Calculated properties

- tetragonal silver(I) perrhenate (AgReO4) [I4₁/a, tetragonal]: r²SCAN vibrational entropy (50 K) 27.6 J/(mol K), vibrational entropy (100 K) 66.0 J/(mol K), vibrational entropy (200 K) 124.2 J/(mol K), vibrational entropy (298 K) 166.8 J/(mol K), vibrational entropy (600 K) 255.6 J/(mol K), vibrational entropy (1000 K) 327.6 J/(mol K) [lab value: standard entropy = 36.6 cal/(mol K) (298 K)]
- rhombohedral TlCd(NO₂)₃ [R3, rhombohedral]: r²SCAN vibrational entropy (50 K) 53 J/(mol K), vibrational entropy (100 K) 125 J/(mol K), vibrational entropy (200 K) 234 J/(mol K), vibrational entropy (298 K) 308 J/(mol K), vibrational entropy (600 K) 460 J/(mol K), vibrational entropy (1000 K) 586 J/(mol K)
- Ba2YF7 [P21/c]: r²SCAN vibrational entropy (50 K) 28 J/(mol K), vibrational entropy (100 K) 91 J/(mol K), vibrational entropy (200 K) 206 J/(mol K), vibrational entropy (298 K) 292 J/(mol K), vibrational entropy (600 K) 456 J/(mol K), vibrational entropy (1000 K) 582 J/(mol K)
- rhombohedral La₂MgPdO₆ [R3̄, rhombohedral]: r²SCAN vibrational entropy (50 K) 17 J/(mol K), vibrational entropy (100 K) 59 J/(mol K), vibrational entropy (200 K) 144 J/(mol K), vibrational entropy (298 K) 216 J/(mol K), vibrational entropy (600 K) 369 J/(mol K), vibrational entropy (1000 K) 491 J/(mol K)